DFT results

| crystal | symmetry | functional | unit-cell volume (Z = 2) [Å³] |
|---|---|---|---|
| TiPb3O5 | #4 | HSEsol | 315.5 |